First-principles data

Formula	Space group	Functional	Average distance d_avg from I to the 6 nearest atoms [angstrom]
monoclinic rubidium thallium indium iodide RbTlIn2I4	P2/m	PBEsol	3.479